Calculated properties

With vdW-DF-cx, we obtain for Ba<sub>2</sub>B<sub>10</sub>O<sub>17</sub> [No. 2] a unit cell volume (58 atoms) of 614.8 Å³.
Calculations on TiTaTe<sub>4</sub> [No. 10] with r2SCAN+D4 yield a unit cell volume (Z = 1) of 167.1 Å³.
Calculations on Sc3InN4 [R-3m] with DFT-PBEsol yield a unit cell volume (hexagonal axes) of 276.9 Å³ and a number of formula units Z of 3.
With SCAN, we obtain for ZnSnSb2 [I-42d] a unit cell volume of 498.0 Å³, a number of formula units Z of 4 and a volume per atom of 31.13 Å³.
Calculations on CuIn31P31At [Cm] with r2SCAN+rVV10 yield a unit cell volume (Z = 2) of 3276 Å³.
Calculations on tin(IV) iodide [No. 13] with PBE+D3(BJ) yield a unit cell volume (10 atoms) of 394.3 Å³ and a volume per atom of 39.43 Å³.
Calculations on Zn<sub>4</sub>AlGaO<sub>7</sub> [No. 194] with DFT-r2SCAN yield a unit cell volume of 286.4 Å³, a number of formula units Z of 2 and a volume per atom of 11.01 Å³.
With SevenNet-l3i5 (machine-learned potential), we obtain for TaW<sub>3</sub>Co<sub>8</sub> [No. 115] a unit cell volume of 147.3 Å³, a number of atoms in the cell of 12 and a volume per atom of 12.28 Å³.
Calculations on Li<sub>5</sub>TiN<sub>3</sub> [No. 44] with DFT-r2SCAN yield a unit cell volume of 169.2 Å³, a number of atoms in the cell of 18 and a volume per atom of 9.400 Å³.
With EAM (force field), we obtain for Mg6Pt2Ag [P-3m1] a unit cell volume of 175.6 Å³ and a number of formula units Z of 1.
Calculations on LiZrIrSn [No. 216] with DFT-r2SCAN yield a unit cell volume of 269.3 Å³, a number of atoms in the cell of 16 and a volume per atom of 16.83 Å³.
Calculations on bismuth sulfide [No. 14] with rVV10 (remark: doubtful: it relaxed to a cell whose proportions differ from the given one's by over 8%) yield a unit cell volume of 528.7 Å³ and a number of formula units Z of 4.